DFT results

beta-gallium(II) sulfide (P6_3/mmc), two-dimensional crystal, 2L; r2SCAN+D3(BJ)-ATM; cleaving energy 0.2 J m⁻²
PtS2 (P-3m1), sheet, 2 layers; DFT-PBEsol (remark: doubtful: it includes the strain energy of another functional's geometry); cleaving energy 0.1 J m⁻²
WSeTe (P-3m1), two-dimensional crystal, 3L; PBE+D3(BJ); cleaving energy 0.6 J m⁻²
ordered InSe0.5S0.5 (Pm), two-dimensional crystal, 1L; r2SCAN+D3(BJ); cleaving energy 0.3 J m⁻²
Sb2SSeTe (R3m), two-dimensional crystal, 2L; PBE+D3(BJ); cleaving energy 0.4 J m⁻²
ordered FeS0.5Se0.5 (P4mm), two-dimensional crystal, 3L; rev-vdW-DF2 (remark: doubtful); cleaving energy 0.4 J m⁻²
1T-hafnium disulphide, two-dimensional crystal, 2L; DFT (LDA); cleaving energy 0.3 J m⁻²
Bi5SbTe9 (Cm), two-dimensional crystal, 1L; PBE+D3(BJ); cleaving energy 0.4 J m⁻²
GaTlSeTe (R3m), two-dimensional crystal, 1L; PBE+D3(BJ); cleaving energy 0.3 J m⁻²
ZnPbSeTe (R3m), two-dimensional crystal, 2L; PBE+D3(BJ); cleaving energy 0.3 J m⁻²
PbBrI (P3m1), two-dimensional crystal, 2L; DFT (LDA); cleaving energy 0.1 J m⁻²
ordered GaSe0.5S0.5 (R3m), two-dimensional crystal, 2L; SevenNet-0+D3(BJ) (machine-learned potential); cleaving energy 0.3 J m⁻²
GeSb2Se2Te2 (R3m), two-dimensional crystal, 2L; DFT (LDA); cleaving energy 0.4 J m⁻²
CdCl2 (cadmium(II) chloride) (R-3m), two-dimensional crystal, 3L; PBE+D3(BJ); cleaving energy 0.2 J m⁻²
PbO (lead monoxide) (P4/nmm), two-dimensional crystal, 3L; DFT (LDA); cleaving energy 0.3 J m⁻²
BiAgAsCl (R3m), two-dimensional crystal, 1L; PET-MAD-S 1.6+D3(BJ) (machine-learned potential); cleaving energy 0.7 J m⁻²
NbSe2 (niobium diselenide) (P6_3/mmc), two-dimensional crystal, 1L; PBE+D3(BJ); cleaving energy 0.7 J m⁻²
α-stannous oxide, two-dimensional crystal, 1L; DFT (LDA); cleaving energy 0.6 J m⁻²
ordered In0.5Ga0.5Se (Cm), two-dimensional crystal, 3L; PET-OMat-S+D3(BJ) (machine-learned potential); cleaving energy 0.3 J m⁻²
3R-molybdenum disulphide, two-dimensional crystal, 4L; PET-OMAD-S+D3(BJ) (machine-learned potential); cleaving energy 0.9 J m⁻²
VS2 (vanadium disulfide) (P6_3/mmc), two-dimensional crystal, 2L; PBE+D3(BJ); cleaving energy 0.6 J m⁻²
rhombohedral Sb2Se3 (R-3m), sheet, 2 layers; PBE+D3; cleaving energy 0.4 J m⁻²
ordered WS1.5Se0.5 (Cm), two-dimensional crystal, 1L; PBE+D3(BJ); cleaving energy 0.6 J m⁻²
3R-MoSSe (R3m), two-dimensional crystal, 2L; PBE+rVV10L; cleaving energy 0.4 J m⁻²